Calculated properties

* Y8CTe3S3 (space group R-3m): r²SCAN+rVV10 electrons per atom (filled shells, Y 4d) 2.2, electrons per atom (filled shells, C 2p) 3.3, band centre from the Fermi level (filled shells, C 2p) -2.56 eV, electrons per atom (filled shells, Te 5s) 1.6, band centre from the Fermi level (filled shells, Te 5s) -12.45 eV, electrons per atom (filled shells, Te 5p) 4.5
* LaPdPt2Al2 (space group P-3m1): r2SCAN electrons per atom (filled shells, La 5d) 2.0, band centre from the Fermi level (filled shells, La 5d) -2.48 eV, electrons per atom (filled shells, La 4f) 0.2, band centre from the Fermi level (filled shells, La 4f) -1.95 eV, electrons per atom (filled shells, Pd 4d) 9.3, band centre from the Fermi level (filled shells, Pd 4d) -3.42 eV
* Pt6Bi2P (space group C2/m): r2SCAN electrons per atom (filled shells, Pt 5d) 9.0, band centre from the Fermi level (filled shells, Pt 5d) -3.42 eV, electrons per atom (filled shells, Bi 6s) 1.9, band centre from the Fermi level (filled shells, Bi 6s) -10.77 eV, electrons per atom (filled shells, Bi 6p) 2.8, band centre from the Fermi level (filled shells, Bi 6p) -4.48 eV
* SrCu2In4 (space group Pnma): r2SCAN electrons per atom (filled shells, Cu 3d) 9.7, band centre from the Fermi level (filled shells, Cu 3d) -3.20 eV, electrons per atom (filled shells, In 5s) 1.3, band centre from the Fermi level (filled shells, In 5s) -5.42 eV, electrons per atom (filled shells, In 5p) 2.3, band centre from the Fermi level (filled shells, In 5p) -2.93 eV